Calculated properties

We ran r2SCAN+rVV10 on LuI2Br [C2] and found that its conventional cell volume (Z = 4) is 617.6 Å³.
We ran MACE-MPA-0 (machine-learned potential) on AlH3 (aluminum hydride) [R-3c] and found that its cell volume V (hexagonal axes, Z = 6) is 214.6 Å³.